{"formula": "Ba2LuFeO6", "sg": "Fm-3m", "xc": "HSE06", "theoretical bandgap energy [eV]": 2.26}
{"formula": "orthorhombic CuScZrSe4", "sg": "Imma", "case": "absolute temperature 600 K", "xc": "r²SCAN", "third-order force as a percentage of the second-order force for classical thermal displacements": 29, "four-phonon share of heat-carrying phonon scattering in per cent": 13, "percentage of lattice thermal conductivity from wave-like tunnelling": 15}